Simulation summary

formula & space group & method & remark & result \\
\hline
Ta$_2$WMoO$_{11}$ & R3m & r²SCAN+rVV10 & - & volume of the conventional unit cell (hexagonal axes) 687.7 Å³; number of formula units Z 3 \\
Mn$_5$Ge$_3$ & P6$_3$/mcm & DFT (r2SCAN) & - & unit cell volume (16 atoms) 225.1 Å³; volume per atom 14.07 Å³ \\
SiGe$_5$ & P-4m2 & HISS & - & unit cell volume (12 atoms) 263.5 Å³ \\
orthorhombic caesium lead bromide & - & revPBE+D3 & - & volume of the unit cell (Z = 4) 815.6 Å³ \\
ZrPCl & P3m1 & PBE+D3(BJ) & - & volume of the conventional unit cell 68.76 Å³; number of atoms in the cell 3 \\
SrLaTiMoO$_6$ & P2$_1$ & DFT (r2SCAN) & - & conventional cell volume (20 atoms) 251.2 Å³; volume per atom 12.56 Å³ \\
Zr$_8$Co$_2$NiPt & P422 & MS-PBEl & - & volume of the unit cell (Z = 1) 224.4 Å³ \\
chalcopyrite copper iron diselenide & - & DFT (r2SCAN) & - & cell volume V (16 atoms) 337.6 Å³; volume per atom 21.10 Å³ \\
Cs$_3$Rh$_6$Bi$_2$As$_4$ & I4mm & DFT (r2SCAN) & - & cell volume 774.6 Å³; number of formula units Z 2 \\
RhCu & P4mm & r²SCAN+SOC & - & unit cell volume (Z = 3) 76.39 Å³; volume per atom 12.73 Å³ \\
Ga$_3$Al$_2$P$_2$As$_3$ & Cm & GFN1-xTB (tight binding) & - & volume of the unit cell 452.1 Å³; number of formula units Z 2; volume per atom 22.60 Å³ \\
Cu$_3$AuAg$_2$In$_4$Sn$_2$ & Fmm2 & hybrid DFT (HSE06) & - & volume of the conventional unit cell (Z = 4) 1016 Å³ \\
LaHfN$_2$ & R-3m & DFT (PBEsol) & - & unit cell volume (hexagonal axes) 338.6 Å³; number of atoms in the cell 24 \\
C$_{28}$H$_{14}$O$_6$ & P2$_1$/c & rVV10 & doubtful: the cell isn't fully relaxed & cell volume (Z = 2) 933.8 Å³; volume per atom 9.727 Å³ \\
CdBi2HfO6 & R3 & hybrid DFT (HSE06) & - & unit cell volume (hexagonal axes) 445.1 Å³; number of formula units Z 3 \\
MgAl$_5$ & P2/m & MACE-MPA-0 (machine-learned potential) & - & cell volume 104.0 Å³; number of atoms in the cell 6; volume per atom 17.33 Å³ \\
rock-salt InN & Fm-3m & CHGNet 0.3.0 (machine-learned potential) & - & cell volume V 105.6 Å³; number of atoms in the cell 8; volume per atom 13.20 Å³ \\
copper(II) tantalate & Cmmm & DFT (r2SCAN) & - & volume of the unit cell (Z = 4) 415.5 Å³ \\
K$_2$OsAs$_2$ & Ibam & DFT (r2SCAN) & - & cell volume V 583.4 Å³; number of atoms in the cell 20; volume per atom 29.17 Å³ \\
Rb$_5$Li$_6$B$_{11}$O$_{22}$ & C2 & BEEF-vdW & - & unit-cell volume 1142 Å³; number of formula units Z 2 \\
WMo & R-3m & DFT (PBEsol) & - & unit-cell volume (hexagonal axes) 95.73 Å³; number of formula units Z 3 \\
boron antimonide & Pm-3m & DFT (PBE) & - & unit cell volume (Z = 1) 32.78 Å³ \\
NaAg3ZrSe2S2 & Cmm2 & DFT (PBEsol) & - & volume of the unit cell 456.9 Å³; number of atoms in the cell 18 \\
SrRuZnH$_6$ & R3m & OFR2 & - & cell volume (hexagonal axes) 285.0 Å³; number of atoms in the cell 27 \\
Zr6AlGa2N3 & C2/m & DFT (PBEsol) & - & unit cell volume (Z = 2) 380.3 Å³ \\
NbP2 & C2/m & DFT (r2SCAN) & - & cell volume 193.1 Å³; number of formula units Z 4 \\
wurtzite gallium mononitride & P6$_3$mc & r²SCAN, at 300 K with vibrations & - & unit cell volume (4 atoms) 45.88 Å³ \\
gallium(III) antimonide & Pa-3 & optPBE-vdW & - & volume of the unit cell (16 atoms) 447.7 Å³ \\
YAl$_7$N$_8$ & P4/mmm & PET-OMAD-S (machine-learned potential) & - & unit-cell volume (16 atoms) 148.8 Å³; volume per atom 9.297 Å³ \\
In$_{15}$GaBi$_4$ & P4/mmm & r²SCAN+rVV10 & - & unit cell volume (20 atoms) 538.0 Å³ \\
Ca$_2$AgGa$_5$ & Cmcm & DFT (r2SCAN) & - & cell volume (Z = 4) 657.1 Å³ \\
Zn$_2$PH$_2$F$_3$ & Pmmn & hybrid DFT (HSE06) & - & unit cell volume 241.9 Å³; number of atoms in the cell 16 \\